crystal & space group & case & method & remark & result \\
\hline
Y4N2Se2S & C2/m & holes & HSE06 + spin-orbit coupling & - & Seebeck coefficient (1e+18 cm⁻³ doping, 300 K) 524 μV K⁻¹; Seebeck coefficient (1e+19 cm⁻³ doping, 300 K) 328 μV K⁻¹; Seebeck coefficient (1e+20 cm⁻³ doping, 300 K) 150 μV K⁻¹; Seebeck coefficient (1e+21 cm⁻³ doping, 300 K) 47 μV K⁻¹ \\
NaZn4P3 & No. 166 & - & DFT (r2SCAN) & - & formation energy per atom -0.39 eV atom⁻¹ \\
KBC4O8 & No. 63 & - & DFT (r2SCAN) & - & energy above hull (E_hull) 77 meV/atom; energy of cohesion 5.84 eV atom⁻¹; ρ_calc 2.03 g/cm^3 \\
UP2Se6 & No. 84 & - & r2SCAN+rVV10 & - & distance between the nearest phosphorus and selenium atoms 2.18 Å; distance between the nearest uranium and selenium atoms 2.87 Å \\
Rb3AcNp2O9 & No. 164 & - & DFT (r2SCAN) & - & cell volume per atom 17.3 Å³ per atom \\
ordered AgInSe1.5S0.5 & No. 6 & uniaxial strain ε = +1% along [010] & DFT (PBEsol) & - & cell volume per atom 26.7 Å³ per atom \\
Cs2Ca2BiSb & No. 99 & - & hybrid DFT (HSE06) & - & calculated band gap Eg 1.98 eV \\
Nb3Se4 & No. 176 & T = 300 K & DFT (r2SCAN) & - & median velocity of phonons carrying heat along the worst-conducting direction 1.9 km s⁻¹; median relaxation time of heat-carrying phonons along the lowest-κ direction 22 ps \\
crystalline W3HfN4/a-Al2O3 stack & - & - & r2SCAN with HSE06 band edges & a learned potential made the glass; doubtful & hole barrier height 3.875 eV \\
BaGaN & C2/m & (20-1) surface, ending in half a plane of Ba over Ga and, on the other side, ending in half a plane of Ba over Ba & DFT (r2SCAN) & - & averaged surface energy E_surf 0.89 J/m^2; mean tensile surface stress τ (in-plane average) 0.1 N/m \\
Cu3(PO4)2 & No. 14 & - & DFT (r2SCAN) & - & distance between the nearest phosphorus and oxygen atoms 1.51 Å; distance between the nearest copper and oxygen atoms 1.93 Å \\
defect chalcopyrite ZnGa2Te4 & I-4 & Ga on Zn's site & r2SCAN+rVV10 with HSE06 band edges & - & (1+/1-) defect level above the top of the valence band 1.52 eV; (1+/1-) defect level below the bottom of the conduction band 0.28 eV \\
P-3m1 SnS2(0001) on R-3m Sr2NI(10-11) & - & - & r2SCAN+rVV10 with HSE06 band edges & - & valence band offset (film relative to the substrate) -1.38 eV; conduction band offset (film relative to the substrate) -1.90 eV \\
GeBiGaTe4 & - & sheet & r2SCAN+rVV10 & - & formation energy per atom -0.12 eV atom⁻¹ \\
Ca2LaGe4 & Immm & - & DFT (r2SCAN) & - & formation energy per atom -0.73 eV atom⁻¹ \\
BiS2 & No. 12 & - & r2SCAN + spin-orbit coupling & The undoped crystal's own electrons and holes change the coefficient by 10 μV/K or more up to 10¹⁸ per cm³ at 900 K, and the second set's often at heavier doping and lower temperature too. Those values hang on the gap, and on giving electrons and holes the same relaxation time. r2SCAN usually makes a gap too narrow. HSE06 gives these bands a gap of 1.47 eV & relaxation-time-normalized electrical conductivity of the undoped crystal at 600 K 0.00046 ×10¹⁸ per Ω m s; relaxation-time-normalized electrical conductivity of the undoped crystal at 900 K 0.027 ×10¹⁸ per Ω m s \\
GeRuSe & No. 31 & - & HSE06 + spin-orbit coupling & - & relaxation-time-normalized electrical conductivity of the undoped crystal at 600 K 0.00020 ×10¹⁸ per Ω m s; relaxation-time-normalized electrical conductivity of the undoped crystal at 900 K 0.016 ×10¹⁸ per Ω m s \\
CaAgBiS3 & No. 11 & - & DFT (r2SCAN) & - & energy above hull (E_hull) 97 meV/atom; energy of cohesion 3.62 eV atom⁻¹; ρ_calc 5.34 g/cm^3; formation enthalpy with spin-orbit coupling -0.878 eV atom⁻¹ \\
Ba5As2OS & No. 36 & p-type carriers & HSE06 + spin-orbit coupling & - & Seebeck coefficient (1e+18 cm⁻³ doping, 600 K) 507 μV K⁻¹; Seebeck coefficient (1e+19 cm⁻³ doping, 600 K) 311 μV K⁻¹; Seebeck coefficient (1e+20 cm⁻³ doping, 600 K) 134 μV K⁻¹; Seebeck coefficient (1e+21 cm⁻³ doping, 600 K) 46 μV K⁻¹ \\
KCdZnCl5 & No. 15 & - & r2SCAN+rVV10 & - & EFG Vzz (K) 1.97 ×10²¹ V/m²; asymmetry parameter of the electric field gradient at K 0.03; magnitude of CQ(K) 2.88 MHz; highest nuclear quadrupole resonance frequency of potassium 1.44 MHz; EFG Vzz (Cd) -8.94 ×10²¹ V/m²; asymmetry parameter of the electric field gradient at Cd 0.27 \\
ordered Sr0.5Ca1.5CuO3 & No. 8 & - & DFT (r2SCAN) & - & mean force-constant self-term for Sr 160 N/m; mean force-constant self-term for Ca 122 N/m; mean force-constant self-term for Cu 254 N/m; mean force-constant self-term for O 145 N/m \\
Sc6FeCo & I4/mmm & - & DFT (r2SCAN) & - & unscreened Drude ħω_p 2.59 eV; lowest bare plasma energy over all polarisations 2.30 eV; lowest plasmon energy 13.07 eV; solar absorptivity of the opaque material 47 %; luminous transmittance T_lum for a 10 nm thin film 30 %; bandwidth of hyperbolic dispersion 0.00 eV \\
Rb3Rh2IrSe6 & No. 12 & - & DFT (r2SCAN) & - & cell volume per atom 24.1 Å³ per atom \\
Ca2CeWO6 & R-3 & - & r2SCAN+U & - & distance between the nearest tungsten and oxygen atoms 1.98 Å; distance between the nearest calcium and oxygen atoms 2.32 Å; distance between the nearest cerium and oxygen atoms 2.37 Å \\
CI3F3Sn & No. 12 & - & rVV10 & without LO-TO splitting & highest phonon wavenumber at q = 0 (without LO–TO splitting) 1018 1/cm \\
CsDy2Ag3Te5 & No. 63 & - & r2SCAN+rVV10 & - & normalized first moment of the occupied Te 5s projected density of states about the VBM -11.19 eV; number of electrons in occupied 5p states per Te atom 4.8; normalized first moment of the occupied Te 5p projected density of states about the VBM -2.58 eV \\
LiBiS2 & R-3m & - & r2SCAN+D4 & - & calculated minimum direct band gap 2.443 eV \\
Li4Sr2PbSn & No. 25 & - & DFT (r2SCAN) & - & number of electrons in occupied 6s states per Pb atom 1.7; mean energy of the filled lead 6s states measured from the Fermi level -8.37 eV; number of electrons in occupied 6p states per Pb atom 4.4; mean energy of the filled lead 6p states measured from the Fermi level -1.42 eV; number of electrons in occupied 5s states per Sn atom 1.6; mean energy of the filled tin 5s states measured from the Fermi level -6.99 eV \\
AgCuS & No. 62 & Cl_S center & hybrid DFT (HSE06) & - & (1+/1-) defect level above the top of the valence band 0.85 eV; (1+/1-) defect level below the bottom of the conduction band 0.37 eV \\
Ba5Al5P & No. 187 & - & DFT (r2SCAN) & - & elastic constant C11 61.2 GPa; elastic constant C12 17.5 GPa; elastic constant C13 17.0 GPa; elastic constant C33 73.0 GPa; elastic constant C44 15.7 GPa \\
Ag3SeF8 & C222 & - & DFT (r2SCAN) & - & formation energy per atom -1.36 eV atom⁻¹ \\
rock-salt MgO(100) on top of hexagonal Co(0001) & - & - & r2SCAN+rVV10 & this method missed its lab check & out-of-plane static permittivity of the film's bulk crystal 9.38; clamped-ion bulk permittivity of the film material in the film thickness direction 3.01 \\